DFT results

Compound, Space group, Case, Functional, Remark, Result
Ag1 Cs2 I1, "P4/mmm, #123", -, SevenNet-l3i5 (machine-learned potential), -, lowest Γ-point phonon frequency excluding acoustic modes (imaginary reported as negative) 23.89 cm-1
LaSc3InN5, Imm2, -, PET-OMAD-S (machine-learned potential), -, lowest Γ-point phonon frequency excluding acoustic modes (imaginary reported as negative) -67.13 cm-1
Ta1 Ti1 Zn4, "Pmmm, #47", -, SevenNet-l3i5 (machine-learned potential), -, lowest Γ-point phonon frequency excluding acoustic modes (imaginary reported as negative) 80.99 cm-1
Mg1 Rh2 Si2 Y1, "P3̄m1, #164", -, MACE-MPA-0 (machine-learned potential), -, lowest Γ-point phonon frequency excluding acoustic modes (imaginary reported as negative) 112.5 cm-1
O1 Sc3 Zn1, "Pm3̄m, #221", -, DFT (PBEsol), -, lowest Γ-point phonon frequency excluding acoustic modes (imaginary reported as negative) 142.9 cm-1; λ_e-ph 0.187; electronic mean free path ℓ at 300 K 10.07 nm
Ca1 Cl4 K2, "C2/m, #12", -, r2SCAN+D3(BJ), -, "lowest Γ-point phonon frequency excluding acoustic modes (imaginary reported as negative) 68.67 cm-1; orientationally averaged electronic relative permittivity ε_r,∞ 2.528; long-wavelength refractive index n_∞ averaged over polarisation directions 1.590"
Ge1 Pt3 Si2 Ti3, "Imm2, #44", -, PET-OMat-S (machine-learned potential), -, lowest Γ-point phonon frequency excluding acoustic modes (imaginary reported as negative) 95.09 cm-1; mean phonon thermal conductivity κ_ph at a temperature of 300 K 19.01 W/mK; direction-averaged lattice contribution to the thermal conductivity at 300 K with every element isotopically pure 19.41 W/mK
Al2 In1 P3, "Imm2, #44", at a pressure of 4 GPa, DFT (PBEsol), -, lowest Γ-point phonon frequency excluding acoustic modes (imaginary reported as negative) 80.79 cm-1; mean phonon thermal conductivity κ_ph at a temperature of 300 K 27.68 W/mK; direction-averaged lattice contribution to the thermal conductivity at 300 K with every element isotopically pure 27.74 W/mK
disilver trioxide, "Fdd2, #43", -1.5% strain applied along the [001] axis, DFT (r2SCAN), -, lowest Γ-point phonon frequency excluding acoustic modes (imaginary reported as negative) 107.4 cm-1
Na2 Ni1 O4 Zn1, "P2/m, #10", "+2.4% [100] uniaxial strain, lateral dimensions fixed", PET-MAD-S 1.6 (machine-learned potential), -, lowest Γ-point phonon frequency excluding acoustic modes (imaginary reported as negative) 124.1 cm-1
Mo3 Rh1 V4, "P4/mmm, #123", -, PET-OMat-S (machine-learned potential), -, lowest Γ-point phonon frequency excluding acoustic modes (imaginary reported as negative) 63.97 cm-1
Sb1 Ti1 Zn2, "P4/mmm, #123", -, hybrid DFT (HSE06), -, lowest Γ-point phonon frequency excluding acoustic modes (imaginary reported as negative) 98.56 cm-1
Hf2TiMnAl3, P6mm, -2% uniaxial strain along [11-20], DFT (r2SCAN), doubtful, lowest Γ-point phonon frequency excluding acoustic modes (imaginary reported as negative) 114.4 cm-1
Pt1 S3 Te1 Zr1, "P3m1, #156", (0001) in-plane biaxial strain of -0.5%, r2SCAN+D3(BJ), -, lowest Γ-point phonon frequency excluding acoustic modes (imaginary reported as negative) 28.02 cm-1
BaSi2, P6/mmm, +1% uniaxial strain along [11-20], DFT-LDA, -, lowest Γ-point phonon frequency excluding acoustic modes (imaginary reported as negative) -78.78 cm-1
Ag1 Ca1 Cu1 Si2, "I4̄m2, #119", at a pressure of 1.5 GPa, HISS, -, lowest Γ-point phonon frequency excluding acoustic modes (imaginary reported as negative) 112.5 cm-1
Ga1 Ge2 Sb1, "I4̄2d, #122", at a pressure of 3 GPa, DFT (PBEsol), -, lowest Γ-point phonon frequency excluding acoustic modes (imaginary reported as negative) 47.32 cm-1
Cs2 F6 In1 Li1, "P3̄m1, #164", strained +1.5% in shear between [112̄0] and [0001], hybrid DFT (HSE06), -, lowest Γ-point phonon frequency excluding acoustic modes (imaginary reported as negative) 38.86 cm-1
ordered Sn₀.₆Ge₀.₂Si₀.₂, "R3m, #160", strained +1.8% in shear between [11̄00] and [0001], MACE-MPA-0 (machine-learned potential), -, lowest Γ-point phonon frequency excluding acoustic modes (imaginary reported as negative) 22.05 cm-1
Nb1 Pd2 Ti3, "P4/mmm, #123", -, hybrid DFT (HSE06), -, lowest Γ-point phonon frequency excluding acoustic modes (imaginary reported as negative) 84.06 cm-1
Sr2CdSn3, Cm, -, hybrid DFT (HSE06), -, lowest Γ-point phonon frequency excluding acoustic modes (imaginary reported as negative) 55.68 cm-1
Ca1 In2 O6 Sn1, "R3, #146", at a pressure of 12 GPa, HISS, -, lowest Γ-point phonon frequency excluding acoustic modes (imaginary reported as negative) 150.8 cm-1
C15Bi2O15W3, P-1, at 0.5 GPa, r2SCAN+rVV10, -, lowest Γ-point phonon frequency excluding acoustic modes (imaginary reported as negative) 17.65 cm-1
Ag3 Cu1 Ni1, "Cm, #8", at a pressure of 16 GPa, DFT (r2SCAN), -, lowest Γ-point phonon frequency excluding acoustic modes (imaginary reported as negative) 126.5 cm-1